Computed values

compound, space group, system, functional, remark, mean electronic dielectric constant ε∞, long-wavelength index of refraction (isotropic average)
Hf3N4 (trihafnium tetranitride), C2/m, -1.5% equibiaxial strain in (001), r2SCAN meta-GGA, doubtful, 8.675, 2.945
K2LaYTe4, P2/m, -, DFT (PBEsol), -, 6.668, 2.582
Al5P2As3, C2, -, r2SCAN+D4, -, 7.862, 2.804
PtHfSr2O6, C2/m, +3% equibiaxial strain in (001), r2SCAN+D3(BJ)-ATM, -, 5.175, 2.275